Simulation summary

Crystal  Symmetry  Functional  Result
Zr2SnC MAX phase  P63/mmc  r²SCAN  a-axis plasma energy 5.5 eV; plasma frequency ω$_p$ along c 3.6 eV
SmCuSb2  P4/nmm  r²SCAN  unscreened plasma energy ħω_pl 5.1 eV; ⟨v_F²⟩^(1/2) 0.86 ×10⁶ m/s; Fermi-level density of states g(E$_F$) summed over spin 0.31 per eV per atom; EPC constant λ 0.40; transport electron-phonon coupling constant 0.48; phonon energy at which the cumulative transport electron-phonon coupling reaches half its total 13 meV
ZrSnTe  P4/nmm  r²SCAN  a-axis plasma energy 2.6 eV; plasma frequency ω$_p$ along c 0.79 eV
MgNiGe  Pnma  r²SCAN  a-axis plasma energy 3.5 eV; plasma energy ħω_p in the b direction 5.6 eV; plasma frequency ω$_p$ along c 4.5 eV
Ir₃ErB₂  P6/mmm  r²SCAN  a-axis plasma energy 3.3 eV; plasma frequency ω$_p$ along c 6.0 eV